Calculated properties

Dy2O3 (P-3m1), C on O's site, site 1a at 0 0 0
functional: r²SCAN with HSE06 band edges
remark: further charges may be stable
number of singly occupied orbitals in the +4 charge state: 0.00
number of singly occupied orbitals in the +3 charge state: 1
number of singly occupied orbitals in the 0 charge state: 2
number of singly occupied orbitals in the -1 charge state: 1
number of singly occupied orbitals in the -2 charge state: 0.00

Ge₄Se₉ (#29), Ge vacancy (VGe), 4a site at (0.17, 0.81, 0.92)
functional: r²SCAN+rVV10 with HSE06 band edges
remark: further charges may be stable
number of singly occupied orbitals in the 0 charge state: 0.00
number of singly occupied orbitals in the -1 charge state: 1
number of singly occupied orbitals in the -2 charge state: 0.00

wurtz-stannite AgCd₂GaS₄, Ag vacancy (VAg)
functional: r²SCAN with HSE06 band edges
remark: further charges may be stable
number of singly occupied orbitals in the 0 charge state: 1
number of singly occupied orbitals in the -1 charge state: 0.00

Te₂O₃F₂ (#2), N atom occupying an O lattice site (NO), 2i Wyckoff site with reduced coordinates (0.39, 0.15, 0.07)
functional: r²SCAN+rVV10 with HSE06 band edges
remark: further charges may be stable
number of singly occupied orbitals in the +1 charge state: 0.00
number of singly occupied orbitals in the 0 charge state: 1
number of singly occupied orbitals in the -1 charge state: 0.00

tungsten nitride (WN₂) (#227), N antisite on the W site (NW)
functional: r²SCAN with HSE06 band edges
remark: further charges may be stable; From another starting structure this defect rearranged the whole cell, so a lower form exists, its energies are upper limits, and its levels may be wrong
number of singly occupied orbitals in the +3 charge state: 2
number of singly occupied orbitals in the +2 charge state: 1

cristobalite-like BPO₄, interstitial Cu (Cuᵢ)
functional: r²SCAN with HSE06 band edges
remark: further charges may be stable
number of singly occupied orbitals in the +2 charge state: 1
number of singly occupied orbitals in the +1 charge state: 0.00
number of singly occupied orbitals in the -1 charge state: 0.00

W2MoSe6 (P-6m2), Nb on W's site
functional: r²SCAN+rVV10 with HSE06 band edges
number of singly occupied orbitals in the 0 charge state: 1
number of singly occupied orbitals in the -1 charge state: 0.00

lanthanum silver oxide (La₃AgO₆) (#10), Zr atom occupying a La lattice site (ZrLa), 2n site at (0.39, 0.5, 0.23)
functional: r²SCAN with HSE06 band edges
remark: further charges may be stable
number of singly occupied orbitals in the +1 charge state: 0.00
number of singly occupied orbitals in the 0 charge state: 1